Crystal; Symmetry; Theory; Result
MnSn4Se5; I4; r²SCAN+rVV10; "Vzz at the Mn nucleus 2.69 ×10²¹ V/m²; (Vxx − Vyy)/Vzz at the Mn site 0.00; modulus of the manganese nuclear quadrupole coupling e²Qq/h 21.5 MHz; highest nuclear quadrupole resonance frequency of manganese 6.44 MHz; Vzz at the Sn nucleus -1.87 ×10²¹ V/m²; (Vxx − Vyy)/Vzz at the Sn site 0.71"
NaAgCu2Se2 (sodium silver copper selenide); P-3m1; r2SCAN meta-GGA; "Vzz at the Na nucleus -0.03 ×10²¹ V/m²; Vzz at the Ag nucleus -1.23 ×10²¹ V/m²; (Vxx − Vyy)/Vzz at the Ag site 0.00; Vzz at the Cu nucleus 7.45 ×10²¹ V/m²; (Vxx − Vyy)/Vzz at the Cu site 0.00; modulus of the copper nuclear quadrupole coupling e²Qq/h 39.6 MHz"
Y2ScP3 (yttrium scandium phosphide); P-3m1; r2SCAN meta-GGA; "Vzz at the Y nucleus 0.03 ×10²¹ V/m²; Vzz at the Sc nucleus 0.04 ×10²¹ V/m²; (Vxx − Vyy)/Vzz at the Sc site 0.00; modulus of the scandium nuclear quadrupole coupling e²Qq/h 0.220 MHz; highest nuclear quadrupole resonance frequency of scandium 0.047 MHz"
ScTaMn4 intermetallic; R3m; r2SCAN meta-GGA; "Vzz at the Sc nucleus -1.13 ×10²¹ V/m²; (Vxx − Vyy)/Vzz at the Sc site 0.00; modulus of the scandium nuclear quadrupole coupling e²Qq/h 6.00 MHz; highest nuclear quadrupole resonance frequency of scandium 1.28 MHz; Vzz at the Ta nucleus -7.78 ×10²¹ V/m²; (Vxx − Vyy)/Vzz at the Ta site 0.00"
Na6MnTe4 (sodium manganese telluride); P6_3mc; r²SCAN+rVV10; "Vzz at the Mn nucleus 0.28 ×10²¹ V/m²; (Vxx − Vyy)/Vzz at the Mn site 0.03; modulus of the manganese nuclear quadrupole coupling e²Qq/h 2.26 MHz; highest nuclear quadrupole resonance frequency of manganese 0.676 MHz"
Sr8IrPd2 intermetallic; C2/m; r²SCAN+rVV10; "Vzz at the Pd nucleus 5.78 ×10²¹ V/m²; (Vxx − Vyy)/Vzz at the Pd site 0.55; modulus of the palladium nuclear quadrupole coupling e²Qq/h 92.3 MHz; highest nuclear quadrupole resonance frequency of palladium 26.3 MHz"
Sc4RuAl3 intermetallic; P4/mmm; r2SCAN meta-GGA; "Vzz at the Ru nucleus 0.85 ×10²¹ V/m²; (Vxx − Vyy)/Vzz at the Ru site 0.00; modulus of the ruthenium nuclear quadrupole coupling e²Qq/h 9.40 MHz; highest nuclear quadrupole resonance frequency of ruthenium 2.82 MHz"
ZrTeS; R3m; r²SCAN+rVV10; "Vzz at the S nucleus 0.48 ×10²¹ V/m²; (Vxx − Vyy)/Vzz at the S site 0.00; modulus of the sulfur nuclear quadrupole coupling e²Qq/h 0.803 MHz; highest nuclear quadrupole resonance frequency of sulfur 0.402 MHz"
HfPoSe4; P2/m; r²SCAN+rVV10; "Vzz at the Hf nucleus -3.88 ×10²¹ V/m²; (Vxx − Vyy)/Vzz at the Hf site 0.04; modulus of the hafnium nuclear quadrupole coupling e²Qq/h 316 MHz; highest nuclear quadrupole resonance frequency of hafnium 67.8 MHz; Vzz at the Po nucleus 17.6 ×10²¹ V/m²; (Vxx − Vyy)/Vzz at the Po site 0.14"
InSn2Bi intermetallic; I-42d; r²SCAN+rVV10; "Vzz at the In nucleus -0.94 ×10²¹ V/m²; (Vxx − Vyy)/Vzz at the In site 0.00; modulus of the indium nuclear quadrupole coupling e²Qq/h 17.6 MHz; highest nuclear quadrupole resonance frequency of indium 2.94 MHz; Vzz at the Sn nucleus -22.6 ×10²¹ V/m²; (Vxx − Vyy)/Vzz at the Sn site 0.59"
RaSrO2 (radium strontium oxide); R-3m; r2SCAN meta-GGA; "Vzz at the Ra nucleus -25.4 ×10²¹ V/m²; (Vxx − Vyy)/Vzz at the Ra site 0.00; Vzz at the Sr nucleus 3.82 ×10²¹ V/m²; (Vxx − Vyy)/Vzz at the Sr site 0.00; modulus of the strontium nuclear quadrupole coupling e²Qq/h 28.2 MHz; highest nuclear quadrupole resonance frequency of strontium 4.70 MHz"
LiCePo2; R-3m; r²SCAN+rVV10; "Vzz at the Li nucleus 0.005 ×10²¹ V/m²; (Vxx − Vyy)/Vzz at the Li site 0.01; modulus of the lithium nuclear quadrupole coupling e²Qq/h 0.0051 MHz; highest nuclear quadrupole resonance frequency of lithium 0.0026 MHz; Vzz at the Po nucleus -0.22 ×10²¹ V/m²; (Vxx − Vyy)/Vzz at the Po site 0.32"